Computed values

KCl (space group P63/mmc) by DFT (PBEsol) -> cell volume 150.5 Å³, number of atoms in the cell 4
GeSi4C5 (space group I-4m2) by mBEEF -> cell volume 210.7 Å³, number of formula units Z 2